First-principles data

Co2HfSi2 [I4/mmm], substitutional Y impurity at the Hf site (Y(Hf)), 1 in every 5 substituted / OFR2 / near-Fermi-level density of states (DOS, window half-width ≈ 0.4 eV): 0.546 states/eV per atom
Pd5Au2Cu [I4/mmm], Ag substituting for Pd (next to 4 Au and 8 Pd), 1 in 20 / PBEsol / near-Fermi-level density of states (DOS, window half-width ≈ 0.4 eV): 1.031 states/eV per atom
In7N3Sb4 [R3] / HSE06 / near-Fermi-level density of states (DOS, window half-width ≈ 0.4 eV): 0.199 states/eV per atom
Si5C [P-6m2], under uniaxial strain of -3% in the [1-100] direction, other dimensions fixed / AM05 / near-Fermi-level density of states (DOS, window half-width ≈ 0.4 eV): 0.150 states/eV per atom
Sc9Al3SO2 [P-3m1] / AM05 / near-Fermi-level density of states (DOS, window half-width ≈ 0.4 eV): 0.695 states/eV per atom
Y2Rh3GaGe4 [P-4m2], neutral Ga on the Rh site (Ga(Rh)) (4-fold site), simulation box of 30 atoms / HISS / near-Fermi-level density of states (DOS, window half-width ≈ 0.4 eV): 0.301 states/eV per atom
Ta2Pd2GeSi [Pmc21] / HSE06 / near-Fermi-level density of states (DOS, window half-width ≈ 0.4 eV): 0.405 states/eV per atom
Hg4SiGe3Te4 [P3m1] / rVV10 / near-Fermi-level density of states (DOS, window half-width ≈ 0.4 eV): 0.169 states/eV per atom / Voigt–Reuss–Hill shear modulus: 10.25 GPa / isotropic Young's modulus in the Voigt–Reuss–Hill (VRH) scheme: 26.68 GPa / elastic stiffness constant C11: 45.14 GPa / elastic stiffness constant C12: 9.91 GPa / elastic stiffness constant C13: 18.10 GPa
Zr2NbSb [P4/mmm] / r²SCAN / near-Fermi-level density of states (DOS, window half-width ≈ 0.4 eV): 0.635 states/eV per atom / Voigt–Reuss–Hill shear modulus: 63.66 GPa / isotropic Young's modulus in the Voigt–Reuss–Hill (VRH) scheme: 163.2 GPa / elastic stiffness constant C11: 198.1 GPa / elastic stiffness constant C12: 106.5 GPa / elastic stiffness constant C13: 73.02 GPa
Pd2Ge [P31m], substitutional Pt impurity at the Ge site (Pt(Ge)) (site 2 of 2), 1 in every 9 substituted / HSE06 / near-Fermi-level density of states (DOS, window half-width ≈ 0.4 eV): 0.281 states/eV per atom
Mo2CoPtAl8 [R3], (10-10) biaxial strain, ε = -4.5% / LDA / near-Fermi-level density of states (DOS, window half-width ≈ 0.4 eV): 0.396 states/eV per atom
NbTi5Si6 [Immm], neutral Nb-on-Ti antisite (site 1 of 3), 24-atom cell / PBEsol / near-Fermi-level density of states (DOS, window half-width ≈ 0.4 eV): 0.582 states/eV per atom
FePd7 [I4/mmm] / BEEF-vdW / near-Fermi-level density of states (DOS, window half-width ≈ 0.4 eV): 1.087 states/eV per atom / spin polarization near E_F: -26.28 % / maximum atom-resolved spin moment: 3.267 Bohr magnetons
ZnIrBr6 [R-3] / LDA / near-Fermi-level density of states (DOS, window half-width ≈ 0.4 eV): 0.553 states/eV per atom
corundum-type V2O3 [R-3c], Pb substituting for V, 1 in 16 / r²SCAN / near-Fermi-level density of states (DOS, window half-width ≈ 0.4 eV): 0.411 states/eV per atom / spin polarization near E_F: 99.54 % / maximum atom-resolved spin moment: 1.725 Bohr magnetons
YIrAgAl5 [C2/m], +2% uniaxial strain along [010] / HSE06 / near-Fermi-level density of states (DOS, window half-width ≈ 0.4 eV): 0.278 states/eV per atom / energy relative to the unstrained structure: 2.503 meV per atom / uniaxial stress (tension positive): 2.218 GPa
Co2BC3 [Fmmm] / SCAN+rVV10 / near-Fermi-level density of states (DOS, window half-width ≈ 0.4 eV): 0.262 states/eV per atom
NbSi4C5 [I-4m2] / r2SCAN+rVV10 / near-Fermi-level density of states (DOS, window half-width ≈ 0.4 eV): 0.287 states/eV per atom
LaFeSi3 [Fmm2] / r2SCAN-L / near-Fermi-level density of states (DOS, window half-width ≈ 0.4 eV): 0.495 states/eV per atom
TaVGe [P4/nmm], neutral Ge on the vanadium site (Ge(V)), simulation box of 24 atoms / PBEsol / near-Fermi-level density of states (DOS, window half-width ≈ 0.4 eV): 0.566 states/eV per atom
V2PdAuS4 [P-3m1], substitutional Mn impurity at the vanadium site (Mn(V)), 1 in every 8 substituted / HSE06 / near-Fermi-level density of states (DOS, window half-width ≈ 0.4 eV): 0.296 states/eV per atom
δ-WN / TPSS / near-Fermi-level density of states (DOS, window half-width ≈ 0.4 eV): 0.530 states/eV per atom
HgInGa4S8 [P-42m] / PBEsol / near-Fermi-level density of states (DOS, window half-width ≈ 0.4 eV): 0.176 states/eV per atom
TaCo6Al [P-6m2], neutral Ta on the Co site (Ta(Co)) (site 1 of 2), simulation box of 24 atoms / r²SCAN / near-Fermi-level density of states (DOS, window half-width ≈ 0.4 eV): 0.905 states/eV per atom / spin polarization near E_F: -48.85 % / total spin moment m_s of the cell: 16.86 Bohr magnetons / maximum atom-resolved spin moment: 1.395 Bohr magnetons
In3N2As [Cm] / HSE06 / near-Fermi-level density of states (DOS, window half-width ≈ 0.4 eV): 0.051 states/eV per atom
MoCo [Pmma] / HSE06 / near-Fermi-level density of states (DOS, window half-width ≈ 0.4 eV): 0.659 states/eV per atom
HfNi11P [C2/m], neutral vacant Ni site (Va(Ni)) (next to 2 Hf, 9 Ni and 1 P), simulation box of 26 atoms / HSE06 / near-Fermi-level density of states (DOS, window half-width ≈ 0.4 eV): 0.641 states/eV per atom
Sc6RuSe2 [P-62m] / LDA (VWN) / near-Fermi-level density of states (DOS, window half-width ≈ 0.4 eV): 1.016 states/eV per atom
VW2Si3C6 [P3m1] / OFR2 / near-Fermi-level density of states (DOS, window half-width ≈ 0.4 eV): 0.404 states/eV per atom
LaCu2Zn4 [I4/mmm], substitutional Ca impurity at the La site (Ca(La)), 1 in every 4 substituted / r2SCAN+SOC / near-Fermi-level density of states (DOS, window half-width ≈ 0.4 eV): 0.286 states/eV per atom
VSn3S4Te4 [P3m1] / rVV10 / near-Fermi-level density of states (DOS, window half-width ≈ 0.4 eV): 0.537 states/eV per atom / spin polarization near E_F: 26.23 % / maximum atom-resolved spin moment: 1.387 Bohr magnetons
Ag6Cu [I4/mmm], neutral Cu-on-Ag antisite (site 2 of 3), 35-atom cell / LDA / near-Fermi-level density of states (DOS, window half-width ≈ 0.4 eV): 0.276 states/eV per atom